Calculated properties

| Formula | Case | Method | Remark | Result |
|---|---|---|---|---|
| amorphous Si40N40O20 | substitutional indium on the silicon site | HSE06 | this method missed its lab check in oxides; a learned potential made the glass | standard deviation over sites of the vertical level above valence band (charge 0 to -1) 0.49 eV |
| amorphous Al40O60 | substitutional gallium on the aluminum site | HSE06 | this method missed its lab check; a learned potential made the glass | standard deviation over sites of the vertical level above valence band (charge +1 to 0) 0.21 eV; standard deviation over sites of the vertical level above valence band (charge -1 to 0) 0.44 eV; standard deviation over sites of the vertical level above valence band (charge -2 to -1) 0.39 eV |
| amorphous Al2SiO5 | In on Al's site | HSE06 | this method missed its lab check; a learned potential made the glass; HSE06 spreads holes too much in silica; only 3 of 6 sites gave a value | standard deviation over sites of the vertical level above valence band (charge 0 to -1) 0.41 eV |
| amorphous Hf18.18Si18.18N18.18O45.45 | substitutional arsenic on the silicon site | HSE06 | this method missed its lab check in oxides; a learned potential made the glass; only 3 of 6 sites gave a value | standard deviation over sites of the vertical level above valence band (charge -1 to 0) 0.22 eV |
| amorphous SiO2 | interstitial O | HSE06 | this method missed its lab check; a learned potential made the glass; HSE06 spreads holes too much in silica; often inside a band | standard deviation over sites of the vertical level above valence band (charge 0 to +1) 0.04 eV; standard deviation over sites of the vertical level above valence band (charge -1 to -2) 0.29 eV |
| amorphous HfO2 | interstitial Ru | HSE06 | this method missed its lab check; a learned potential made the glass | standard deviation over sites of the vertical level above valence band (charge +4 to +3) 0.36 eV; standard deviation over sites of the vertical level above valence band (charge +3 to +4) 0.25 eV; standard deviation over sites of the vertical level above valence band (charge +3 to +2) 0.22 eV; standard deviation over sites of the vertical level above valence band (charge +2 to +3) 0.32 eV; standard deviation over sites of the vertical level above valence band (charge +2 to +1) 0.71 eV; standard deviation over sites of the vertical level above valence band (charge +1 to +2) 0.19 eV |
| amorphous Si42.86N57.14 (at.%) | platinum interstitial | HSE06 | this method missed its lab check in oxides; a learned potential made the glass; often inside a band | standard deviation over sites of the vertical level above valence band (charge +1 to +2) 0.14 eV |